Task: estimate the PBE result for NiPtRh3 (Cm, no. 8).
Answer: conventional cell volume (10 atoms) 138.0 Å³ and volume per atom 13.80 Å³

Q: What does r2SCAN give for RbS2Sn (R-3m, no. 166)?
A: The unit-cell volume (hexagonal axes) is 325.1 Å³ and the number of atoms in the cell is 12.

Task: estimate the PBEsol+D3 result for K4Rb2Au4BrCl (I-4m2).
Answer: cell volume V 659.6 Å³ and number of atoms in the cell 24

Q: What does r2SCAN+rVV10 give for Hg2Pb3Se5 (R3m, no. 160)?
A: The unit-cell volume (hexagonal axes, 30 atoms) is 1030 Å³.